K3BaMn2Al2O8 (P-4, No. 81) | r²SCAN+U | unit-cell volume: 242.2 Å³ | number of atoms in the cell: 16